First-principles data

derived from a search for surface states (r2SCAN) run on beryllium aluminium oxide (Pnma) (remark: may differ on a face or cut of like energy) finished: surface-to-bulk band gap ratio (semilocal DFT) = 49 %